compound  space group  system  observed  method  remark  result
hexagonal LaAgSn  P6̄m2, hexagonal  -  -  HSE06  -  calculated band gap 0.00 eV
rhombohedral SrCu₂Cd  R3̄m, rhombohedral  -  -  N12  -  lowest optical phonon at the zone centre (negative if imaginary) 77.33 cm⁻¹
tetragonal Gd₂Pt₄ZnSi₃  P4̄m2, tetragonal  -  -  r²SCAN  -  electrons per atom (filled shells, Zn 3d) 9.9; band centre from the Fermi level (filled shells, Zn 3d) -7.57 eV; electrons per atom (filled shells, Si 3p) 3.0; band centre from the Fermi level (filled shells, Si 3p) -4.12 eV
BaZnAl  Cmcm  -  -  r2SCAN+rVV10  -  interband ε2 (3 eV) 12; interband ε2 (5 eV) 3.9
Pnma GeS(100) on Fm-3m MgS(100)  -  -  -  r2SCAN+rVV10  -  work of separation 0.34 J/m²; shortest distance across 3.07 Å; interface dipole 0.26 eV
tetragonal ordered Zr₀.₇₅Ti₀.₂₅O₂(001) surface  I4̄2m, tetragonal  -  -  r2SCAN+rVV10  -  surface semilocal electron affinity 4.12 eV; surface semilocal ionisation energy 7.99 eV
hexagonal La₃TeO₆Cl₃  P6₃/m, hexagonal  -  -  r²SCAN  -  energy above hull 0.0 meV/atom; cohesive energy 5.49 eV/atom; density 5.78 g/cm³; formation energy with spin-orbit coupling -2.796 eV/atom
orthorhombic Ba₂Ni₂Au  Immm, orthorhombic  -  -  r²SCAN  -  elastic constant (C44) 16.1 GPa; elastic constant (C55) 6.7 GPa; elastic constant (C66) 27.2 GPa
Cd3MgSe4  R3m  -  -  BLYP  doubtful: it includes the strain energy of another functional's geometry  energy of formation -0.89 eV/atom
rhombohedral Rb₂Th(BO₃)₂  R3̄m, rhombohedral  -  -  r²SCAN  -  calculated band gap 4.67 eV
orthorhombic AuAlTe₂  Ibam, orthorhombic  Sb_Te  -  r2SCAN+rVV10 with HSE06 band edges  -  transition level above valence band (+1/0) 0.14 eV; transition level below conduction band (+1/0) 1.27 eV; transition level above valence band (0/-1) 0.25 eV; transition level below conduction band (0/-1) 1.15 eV
orthorhombic Ba₂Pt₃Zn₅  Ibam, orthorhombic  -  -  r²SCAN  -  field gradient Vzz (Ba) 1.30 ×10²¹ V/m²; quadrupole coupling size (Ba) 7.42 MHz; highest NQR line (Ba) 3.75 MHz
triclinic CaHPO₄  P1, triclinic  -  CaHPO4 (monetite, P-1): refractive index = 1.614 (at 589 nm, single listed index)  HSE06  -  electronic permittivity 2.60; refractive index 1.61; birefringence 0.037; reflectance below the gap 0.055; electronic polarisability 6.43 Å³ per formula unit
orthorhombic LiGaS₂  -  -  -  r²SCAN  -  distance to the next valence band 0.02 eV
MgCd3S3Se  P3m1  at 1 GPa  -  HSE06  -  lowest optical phonon at the zone centre (negative if imaginary) 33.07 cm⁻¹
tetragonal Pb₂ZrO₄  I4/mmm, tetragonal  -  -  vdW-DF  -  calculated smallest direct gap 2.043 eV
trigonal CaPt(PO₄)₂  P3̄, trigonal  -  -  HSE06  -  calculated band gap 4.30 eV
4H-SiC  P63mc  N on C's site next to interstitial F  -  r²SCAN  -  binding energy (positive if they attract) (N_C(+1) + F_i(+1) → N_C–F_i(+2)) -0.15 eV; binding energy (positive if they attract) (N_C(+1) + F_i(-1) → N_C–F_i(0)) 0.89 eV
trigonal Ba₆RhPdAu  P3̄1c, trigonal  -  -  r²SCAN  -  nearest neighbours (Ba–Rh) 3.07 Å; nearest neighbours (Ba–Pd) 3.17 Å; nearest neighbours (Ba–Au) 3.36 Å
monoclinic C₁₆H₈F₄N₂  C2/c, monoclinic  -  -  r2SCAN+rVV10 shifted to the HSE06 gap  -  refractive index at long wavelengths 1.84; electronic permittivity 3.39; refractive index at 589 nm 1.90; birefringence at long wavelengths 0.478; birefringence at 589 nm 0.554; Abbe number 18
CaLaGa2  Amm2  -  -  r2SCAN+rVV10  -  net moment 0.00 μB/atom
triclinic C₈H₈N₈O₇  P1̄, triclinic  -  -  HSE06  -  calculated band gap 3.02 eV
rhombohedral Nb₃MnFe₈  R3m, rhombohedral  -  -  r²SCAN  -  shear modulus 97.9 GPa; Young's modulus 247 GPa; Poisson ratio 0.26; density 8.06 g/cm³; hydrostatic bulk modulus 171 GPa; universal anisotropy index 0.09
monoclinic As₂S₅  C2/c, monoclinic  electrons  -  HSE06 + spin-orbit coupling  -  Seebeck coefficient at 300 K (doping 1e+18 per cm³) -544 μV/K; Seebeck coefficient at 300 K (doping 1e+19 per cm³) -353 μV/K; Seebeck coefficient at 300 K (doping 1e+20 per cm³) -200 μV/K; Seebeck coefficient at 300 K (doping 1e+21 per cm³) -71 μV/K
Nb₂O₅ (100) (C2/c) on a WN (0001) (P6̄m2) substrate  -  -  -  r2SCAN+rVV10  this method missed its lab check  static permittivity of the film's bulk crystal along the normal 39.3; electronic permittivity of the film's bulk crystal along the normal 5.78
SrSc2Zn9  R-3m  -  -  r²SCAN  -  permittivity at 633 nm (ε1) -4.3; permittivity at 633 nm (ε2) 9.3
monoclinic Pb₂MnSnBr₈  P2/m, monoclinic  -  -  r2SCAN+U+rVV10 shifted to the HSE06 gap  -  refractive index at 589 nm (at 45° from c) 2.31; refractive index at 589 nm (along b) 2.35; refractive index at 589 nm (at 44° from a) 2.38
cubic Ra₂EuTeO₆  Fm3̄m, cubic  -  -  r²SCAN  -  plasma frequency 0.51 eV; rms Fermi velocity 1.49 ×10⁵ m/s; resistivity times mean free path 479 ×10⁻¹⁶ Ω m²; spin polarisation of current 33 %
monoclinic ordered Sc₀.₅Al₀.₅N  P2/m, monoclinic  -  -  PET-OMat-S (machine-learned potential)  -  volume 10.1 Å³/atom
baddeleyite-type HfO₂ (001) with a Pt (111) overlayer  -  -  -  r2SCAN+rVV10  this method failed a lab check: a work of adhesion's change between two substrates  work of separation 1.40 J/m²; work of adhesion (at most twice the metal's surface energy) 1.40 J/m²; contact angle 110 degrees
triclinic C₈H₁₆Cl₂CuHg₂N₈  P1̄, triclinic  -  -  r2SCAN+rVV10  -  electron density of states mass 11 m_e; effective density of conduction states at 300 K 9.3e+20 per cm³; distance to the next conduction band of its spin 1.06 eV; distance to the conduction bottom of the other spin 1.11 eV; hole mass 15 m_e; hole density of states mass 8.8 m_e
NH4AsO2  P21/c  holes  -  r2SCAN + spin-orbit coupling  -  Seebeck coefficient at 900 K (doping 1e+18 per cm³) 788 μV/K; Seebeck coefficient at 900 K (doping 1e+19 per cm³) 589 μV/K; Seebeck coefficient at 900 K (doping 1e+20 per cm³) 391 μV/K; Seebeck coefficient at 900 K (doping 1e+21 per cm³) 192 μV/K